## KBeAs (space group P-6m2, no. 187)
DFT-r2SCAN results
ab-plane effective electron mass: 0.46 m0
conduction-band effective mass along c: 0.71 m0

## ZrCuSn (space group Pnma, no. 62)
DFT-r2SCAN results
ε_2^inter(0.5 eV): 36
ε_2^inter(0.75 eV): 29
ε_2^inter(1 eV): 24
ε_2^inter(1.25 eV): 19
ε_2^inter(1.5 eV): 19
ε_2^inter(2 eV): 16